DFT results

[HSE06] ZrTa3Al2 (Fmm2): volume of the unit cell = 428.0 Å³, number of atoms in the cell = 24, volume per atom = 17.84 Å³